| Crystal | Space group | Theory | Formation energy [eV/atom] | observed |
|---|---|---|---|---|
| CdN6 | C2, monoclinic | GGA-PBEsol | 0.4 | CdN6 (Pbca): formation enthalpy = 107.8 kcal/mol (298 K) |
| Hf8SbAs3 | Amm2 | PET-MAD-S 1.6 (machine-learned potential) | -0.7 | - |
| Sr2Al3 | Fdd2, orthorhombic | r²SCAN | -0.2 | - |
| RbNiO2 | I-42d, tetragonal | r²SCAN+U | -1.2 | - |